DFT results

Zr5Ge2Sb2 in Cmce by r²SCAN+rVV10 => γ_min for Γ-point modes with ω > 50 cm⁻¹ -0.63, Grüneisen parameter γ of the highest Γ-point mode 1.39, Raman pressure coefficient ∂ω/∂p (highest-frequency Raman line) 3.77 cm⁻¹ per GPa, pressure derivative of the highest zone-centre vibrational frequency 2.89 cm⁻¹ per GPa, highest Γ-point phonon frequency without LO–TO splitting 246 cm^-1, bulk modulus K under hydrostatic loading 118 GPa